Simulation summary

Sr5O4 (R-3m, No. 166) | r2SCAN | volume of the unit cell (hexagonal axes): 547.6 Å³ | number of atoms in the cell: 27
HfZrC2 (P4/mmm, No. 123) | PBEsol | volume of the conventional unit cell (4 atoms): 49.89 Å³
A15 Mo3Ga (Pm-3n, No. 223) | MACE-MPA-0 (machine-learned potential) | unit cell volume: 122.9 Å³ | number of atoms in the cell: 8
orthorhombic MnNiGe | r2SCAN | unit cell volume: 158.0 Å³ | number of formula units Z: 4